crystal, space group, method, result
MgAg2SiS4, I-4, r2SCAN meta-GGA, unit cell volume (Z = 2) 345.4 Å³; volume per atom 21.59 Å³
YSnGe2, P4/mmm, r2SCAN meta-GGA, unit cell volume (Z = 1) 87.44 Å³